TlCu2S2 (I4/mmm) by DFT-r2SCAN -> phonon-limited resistivity along the most conductive direction at 300 K 33.11 μΩ·cm, resistivity anisotropy ρ_max/ρ_min 2.92, phonon-limited resistivity at 77 K from the Ziman formula (r2SCAN) 6.55 μΩ·cm, r2SCAN relative temperature coefficient of the electron-phonon resistivity, d(ln ρ)/dT, at 300 K 0.367 % per K, Drude relaxation time at 300 K (r2SCAN) 13.8 fs, Drude plasma frequency calculated with r2SCAN 2.89 eV